Calculated properties

hexagonal CaRu₃B₂ in #191 was studied in PBEsol, where its density ρ equals 7.83 g/cm^3 and its D(E_F) equals 1.00 per eV per atom.
Within r2SCAN, Mg2V3N5 in P-1 (no spin) is found to have a density ρ of 5.02 g/cm^3, an energy of cohesion of 5.27 eV per atom and a D(E_F) of 0.276 per eV per atom.